First-principles data

[PBEsol] BaCu2O2 in #141: unit-cell volume (20 atoms) = 320.4 Å³, volume per atom = 16.02 Å³
[rev-vdW-DF2] SV2 in #129: unit-cell volume (6 atoms) = 84.13 Å³, volume per atom = 14.02 Å³